Crystal, Symmetry, Theory, Reflectance (450 nm) [%], Reflectance (550 nm) [%], Reflectance (633 nm) [%], Reflectance (650 nm) [%]
CaCo3Ga2, P6/mmm, r2SCAN meta-GGA, 46, 52, 55, 56
MnGa2AsO8, No. 65, r²SCAN+U, 20, 17, 13, 13
Y3SeO7, No. 20, r2SCAN meta-GGA, 15, 15, 14, 14
Sc2NiSe, No. 63, r2SCAN meta-GGA, 37, 39, 40, 40
Sc5Pt2As, No. 140, r2SCAN meta-GGA, 35, 42, 49, 52
Sc2MgZr, R3m, r2SCAN meta-GGA, 49, 56, 66, 65
Sc3Pd2AuIn3, No. 189, r2SCAN meta-GGA, 45, 58, 63, 63
ordered YTe0.75Se0.25, No. 166, r²SCAN+rVV10, 13, 29, 52, 57
Ca2Pt3InGa4, No. 115, r2SCAN meta-GGA, 52, 61, 68, 68
Sr2Pd6InSb, No. 12, r2SCAN meta-GGA, 53, 53, 51, 51
Rh2NbIn, P4/mmm, r2SCAN meta-GGA, 55, 56, 61, 61
D022 VAl3, No. 139, r2SCAN meta-GGA, 57, 59, 53, 53
CuTi3S6, No. 148, r2SCAN meta-GGA, 30, 35, 35, 34
Ti5Zn2Sn, I4/mmm, r2SCAN meta-GGA, 49, 52, 52, 53
Ba3Cu2Zn4, No. 187, r2SCAN meta-GGA, 54, 63, 69, 70
HfCu5Au6, No. 71, r2SCAN meta-GGA, 57, 60, 63, 64